monoclinic Np<sub>2</sub>Rb<sub>3</sub>S<sub>6</sub>Th (C2/m); r²SCAN+rVV10; DOS at E<sub>F</sub> with SOC: 0.50 per eV per atom
monoclinic SiSnSr (C2/m); r²SCAN; plasma frequency ω<sub>p</sub>: 1.52 eV; Fermi velocity v<sub>F</sub> (rms): 4.81 ×10⁵ m/s; ρ<sub>0λ</sub> product: 106 ×10⁻¹⁶ Ω m²; minimum plasma frequency: 1.01 eV; highest plasma frequency ω<sub>p</sub> in any direction: 1.93 eV; ρ<sub>0λ</sub> along the best axis: 70.4 ×10⁻¹⁶ Ω m²